r2SCAN+rVV10 predicts that As4K4Ra2Sn in Cc has a magnetic moment of 0.00 μB/formula unit.
HSE06 predicts that CsBiF6 (cesium hexafluorobismuthate) in R-3 has a total spin moment of 0.00 μB/formula unit.
r²SCAN predicts that Ta5B2C4 in P63/mmc has a magnetic moment of 0.00 μB/formula unit.
r2SCAN+U predicts that AgFeNiO5Ti in Pmn2_1 has a total spin moment of 0.00 μB per formula unit.
LDA predicts that YZrCo2 in P4/mmm has a total magnetic moment of 0.00 μB per formula unit.
r²SCAN gives HfTcP in P-62m a magnetic moment per formula unit of 0.00 μB.
r2SCAN+U predicts that Cu5SnO4(BO3)2 in P21/c has a magnetic moment per formula unit of 1.00 μB.
PBEsol predicts that CrCuTe2 in P4/mmm (remark: another spin order may be lower) has a magnetic moment of 3.59 μB/formula unit.
r²SCAN gives AlC5Fe2Ti5 in P4/mmm a magnetic moment of 0.00 μB per formula unit.
r2SCAN+rVV10 gives B2 CoFe in Pm-3m a magnetic moment of 4.82 μB/formula unit.
B3LYP predicts that Heusler Co2GeMn has a magnetic moment of 5.2 μB/formula unit.
PBEsol+SOC gives VZn3 in Fm-3m (remark: another spin order may be lower) a net magnetisation of 2.22 μB per formula unit.
r²SCAN predicts that NTaY in R-3m has a total magnetic moment per formula unit of 0.00 μB.
r2SCAN+rVV10 gives HgCd4S5 in I-4 a magnetic moment of 0.00 μB per formula unit.
PBEsol gives Fe4MgNiO8 in F-43m (remark: doubtful; another spin order may be lower) a total spin moment of 6.00 μB per formula unit.
r²SCAN gives Ba2CoI6 in C2/m (remark: another spin order may be lower) a magnetic moment of 3.00 μB per formula unit.